Computed values

Cu2Cd0.25Mn0.75SiS4 in Pmn21, substitutionally disordered alloy by DFT-r2SCAN → mean nearest-neighbor Cd–S bond distance 2.53 Å, mean nearest-neighbor Mn–S bond distance 2.43 Å
S2Yb in Pa-3 by DFT-r2SCAN → net magnetic moment μ 0.00 μ_B/atom
O3SbSm3 in C2/m by DFT-r2SCAN → vibrational free energy F_vib at T = 50 K 42 meV/atom, vibrational free energy F_vib at T = 100 K 38 meV/atom, vibrational free energy F_vib at T = 200 K 22 meV/atom, vibrational free energy F_vib at T = 298 K -5 meV/atom, vibrational free energy F_vib at T = 600 K -126 meV/atom, vibrational free energy F_vib at T = 1000 K -346 meV/atom
AuCa5Sn4 in P4/mmm by DFT-r2SCAN → ΔEf -0.72 eV/atom